Calculated properties

Compound & Space group & Theory & net magnetisation per magnetic atom with non-collinear spins allowed [μB] \\
\hline
monoclinic Cu$_2$MoO$_5$ & C2/m & r2SCAN+U & 0.00 \\